Computed values

DFT-r2SCAN run on YbPtZn (Pnma, No. 62) finished: principal EFG component Vzz at the Zn site = -2.53 ×10²¹ V/m², EFG asymmetry (Zn) = 0.77, Zn quadrupolar coupling constant CQ (absolute value) = 7.48 MHz, highest-frequency Zn NQR line = 2.05 MHz
DFT-HSE06 run on GeS2 (P41212, No. 92) finished: calculated lowest direct bandgap = 3.417 eV